[r2SCAN] SrInClBr2 (P21/m, No. 11), -2.4% isotropic strain within the (001) plane: energy relative to the unstrained cell = 3.425 meV/atom, mean in-plane stress, positive in tension = -0.684 GPa
[r2SCAN with HSE06's shift] amorphous Ta65Bi13Si9Te13 oxide (remark: a learned potential made the glass): computed Tauc gap = 4.501 eV, refractive index at 633 nm = 2.091
[r2SCAN] TaNb3Co2Si4 (Cm): formation energy = -0.68 eV/atom
[r2SCAN] TaVCrRu (P4mm, No. 99): bulk modulus = 254 GPa
[r2SCAN with HSE06 band edges] AgGeSbO5 (C2/c, No. 15), silicon on the antimony site (remark: further charges may be stable): unpaired electrons (charge 0) = 1, unpaired electrons (charge -1) = 0.00
[HSE06+SOC] AgCuAl2Te4 (I-42m): undoped Seebeck coefficient with scattering by density of states (900 K) = -603 μV/K
[r2SCAN] Mg4RhPt3 (P4/mmm, No. 123): colour CIELAB (L*) = 85, colour CIELAB (a*) = 3, colour CIELAB (b*) = 5, colour CIELAB (C*) = 6
[r2SCAN] YBiOS2 (P4/nmm, No. 129): volume = 21.6 Å³/atom
[r2SCAN] Pr2ZnBi4 (P-4m2, No. 115) (remark: 4f moments left out): net magnetic moment = 0.00 μB/atom
[r2SCAN] Ti5Mn4In (P4/mmm) (remark: the magnetic order is undecided): net magnetic moment = 0.21 μB/atom
[r2SCAN] WGe (P213, No. 198), -4.5% strain applied along the [111] axis: lowest optical phonon at the zone centre (negative if imaginary) = 80.92 cm⁻¹
[HSE06] amorphous O71.43Ta28.57, boron on the tantalum site, site-averaged (remark: this method failed its lab check; a learned potential made the glass): transition level above valence band (0/-1) = 2.35 eV, transition level below conduction band (0/-1) = 2.53 eV, transition level above valence band (0/-2) = 1.78 eV, transition level below conduction band (0/-2) = 3.10 eV
[r2SCAN] MnGaGe (P4/nmm, No. 129), 300 K: median free path (heat carriers) = 23 nm, median speed (heat carriers) = 2.4 km/s, median lifetime (heat carriers) = 9.7 ps
[r2SCAN] Pd4Cu5Au (P4/mmm, No. 123): states at the Fermi level per eV per atom of its element (Pd 4d) = 0.24, states at the Fermi level per eV per atom of its element (Cu 3d) = 0.17, states at the Fermi level per eV per atom of its element (Au 5d) = 0.052
[r2SCAN] VPtGa (P21/m, No. 11): elastic constant (C11) = 196 GPa, elastic constant (C12) = 174 GPa, elastic constant (C13) = 105 GPa, elastic constant (C22) = 196 GPa, elastic constant (C23) = 130 GPa, elastic constant (C33) = 297 GPa
[r2SCAN] La3Au4Ge4 (Immm, No. 71), (001) face, top layer La, then 2 Au and, on the other side, top layer LaGe2, then La: mean surface energy = 1.11 J/m², mean tensile surface stress averaged over directions = 1.5 N/m